Computed values

## K2AlF5·H2O (space group Cmcm, No. 63), point defect Ba_{K}, in the growth that favours it most
r²SCAN with HSE06 band edges results
charge-state +1 formation energy (EF at the VB maximum): -3.46 eV
charge-state -1 formation energy (EF at the VB maximum): 10.25 eV

## rutile SnO2, point defect Ga_{Sn}, in the growth that favours it most
r²SCAN with HSE06 band edges results
remark: further charges may be stable
charge-state +1 formation energy (EF at the VB maximum): 2.13 eV
charge-state 0 formation energy (EF at the VB maximum): 2.10 eV
charge-state -1 formation energy (EF at the VB maximum): 3.05 eV